At the r2SCAN level, La4RuAu3 (Pm) shows a DOS at E_F of 0.76 per eV per atom.
According to r2SCAN, orthorhombic Al5MgSc6 (Cmmm) has a DOS at E_F of 0.43 per eV per atom.
At the r2SCAN level, rhombohedral Ba2Ni5Zn12 (R-3m) shows a DOS at E_F of 0.51 per eV per atom.
According to r2SCAN, orthorhombic Ir6Y5Zr (Immm) has a DOS at E_F of 0.37 per eV per atom.